DFT results

## Hf<sub>6</sub>MoZn<sub>5</sub> in Cmmm
r2SCAN results
r2SCAN-calculated λ × mean-squared phonon energy: 80 meV²
logarithmic average phonon frequency ω<sub>log</sub> in r2SCAN: 12.4 meV